Ti5In4Al (space group P4/mmm) was studied in PBEsol+DMFT at 600 K with a fixed double counting, where its share of the density of states projected onto magnetic ions at the poorer gap edge in dynamical mean-field theory (0 if there is no gap or a wide band sets it) equals 0.00 % and its electronic heat capacity coefficient by DMFT equals 35.4 mJ/(mol K²).
θ-dinickel silicide (Ni2Si) was studied in PBEsol+DMFT at 600 K with a fixed double counting, where its share of the density of states projected onto magnetic ions at the poorer gap edge in dynamical mean-field theory (0 if there is no gap or a wide band sets it) equals 0.00 % and its electronic heat capacity coefficient by DMFT equals 4.98 mJ/(mol K²).
PrMg2Ni (space group Cmcm) was studied in r2SCAN+DMFT at 600 K with a fixed double counting (remark: 4f levels left out), where its share of the density of states projected onto magnetic ions at the poorer gap edge in dynamical mean-field theory (0 if there is no gap or a wide band sets it) equals 0.00 % and its electronic heat capacity coefficient by DMFT equals 6.52 mJ/(mol K²).
Ti3SnN (space group Pm-3m) (double counting: fixed, bands: pbesol, kelvin: 600) was studied in PBEsol+DMFT at 600 K with a fixed double counting, where its share of the density of states projected onto magnetic ions at the poorer gap edge in dynamical mean-field theory (0 if there is no gap or a wide band sets it) equals 0.00 % and its electronic heat capacity coefficient by DMFT equals 43.25 mJ/(mol K²).
Y3Ni3Ga8 (space group Cm) was studied in r2SCAN+DMFT at 600 K with a fixed double counting, where its share of the density of states projected onto magnetic ions at the poorer gap edge in dynamical mean-field theory (0 if there is no gap or a wide band sets it) equals 0.00 % and its electronic heat capacity coefficient by DMFT equals 15.7 mJ/(mol K²).
hexagonal Mn5Si3 (space group P63/mcm) was studied in r2SCAN+DMFT at 600 K with a fixed double counting, where its share of the density of states projected onto magnetic ions at the poorer gap edge in dynamical mean-field theory (0 if there is no gap or a wide band sets it) equals 0.00 % and its electronic heat capacity coefficient by DMFT equals 74.4 mJ/(mol K²).
Gd3Ni7B2 (space group P63/mmc) was studied in r2SCAN+DMFT at 600 K with a fixed double counting, where its share of the density of states projected onto magnetic ions at the poorer gap edge in dynamical mean-field theory (0 if there is no gap or a wide band sets it) equals 0.00 % and its electronic heat capacity coefficient by DMFT equals 13.4 mJ/(mol K²).
When ThNi5 (P6/mmm) is measured, the Sommerfeld coefficient is 38.28 mJ/(mol K²) (Haucke compound, polycrystal, low-temperature calorimetry). ThNi5 (space group P6/mmm) was studied in PBEsol+DMFT at 600 K with a fixed double counting, where its share of the density of states projected onto magnetic ions at the poorer gap edge in dynamical mean-field theory (0 if there is no gap or a wide band sets it) equals 0.00 % and its electronic heat capacity coefficient by DMFT equals 34.8 mJ/(mol K²).
CaNi3GeO8 (space group R-3m) (double counting: following, bands: pbesol, kelvin: 600) was studied in PBEsol+DMFT at 600 K, where its share of the density of states projected onto magnetic ions at the poorer gap edge in dynamical mean-field theory (0 if there is no gap or a wide band sets it) equals 0.00 % and its electronic heat capacity coefficient by DMFT equals 68 mJ/(mol K²).
Within PBEsol+DMFT at 600 K with a fixed double counting, Mg2Fe5Cu2CdAl6 (space group P4/mmm) (double counting: fixed, bands: pbesol, kelvin: 600) is found to have a share of the density of states projected onto magnetic ions at the poorer gap edge in dynamical mean-field theory (0 if there is no gap or a wide band sets it) of 0.00 % and an electronic heat capacity coefficient by DMFT of 80 mJ/(mol K²).
Within r2SCAN+DMFT at 600 K with a fixed double counting, Mg3NbFeCo (space group F-43m) (double counting: fixed, bands: r2scan, kelvin: 600) is found to have a share of the density of states projected onto magnetic ions at the poorer gap edge in dynamical mean-field theory (0 if there is no gap or a wide band sets it) of 0.00 % and an electronic heat capacity coefficient by DMFT of 25.2 mJ/(mol K²).
Sr2Ni3Sn5 (space group Ibam) was studied in r2SCAN+DMFT at 600 K with a fixed double counting, where its share of the density of states projected onto magnetic ions at the poorer gap edge in dynamical mean-field theory (0 if there is no gap or a wide band sets it) equals 0.00 % and its electronic heat capacity coefficient by DMFT equals 11.5 mJ/(mol K²).
LaCo2Ga5 (space group Immm) was studied in r2SCAN+DMFT at 600 K with a fixed double counting, where its share of the density of states projected onto magnetic ions at the poorer gap edge in dynamical mean-field theory (0 if there is no gap or a wide band sets it) equals 0.00 % and its electronic heat capacity coefficient by DMFT equals 11.52 mJ/(mol K²).
In the lab, Cr2GeC (Cr2AlC type, P63/mmc) shows a Sommerfeld coefficient of 26.12 mJ/(mol K²) (specific heat). chromium germanium carbide MAX phase (Cr2GeC) (double counting: fixed, bands: r2scan, kelvin: 600) was studied in r2SCAN+DMFT at 600 K with a fixed double counting, where its share of the density of states projected onto magnetic ions at the poorer gap edge in dynamical mean-field theory (0 if there is no gap or a wide band sets it) equals 0.00 % and its electronic heat capacity coefficient by DMFT equals 10.8 mJ/(mol K²).
Within r2SCAN+DMFT at 600 K with a fixed double counting, Sr2NiGa (space group R3m) is found to have a share of the density of states projected onto magnetic ions at the poorer gap edge in dynamical mean-field theory (0 if there is no gap or a wide band sets it) of 0.00 % and an electronic heat capacity coefficient by DMFT of 10.08 mJ/(mol K²).
Within PBEsol+DMFT at 600 K with a fixed double counting, NbMn6Al6Si8 (space group C2) is found to have a share of the density of states projected onto magnetic ions at the poorer gap edge in dynamical mean-field theory (0 if there is no gap or a wide band sets it) of 0.00 % and an electronic heat capacity coefficient by DMFT of 38 mJ/(mol K²).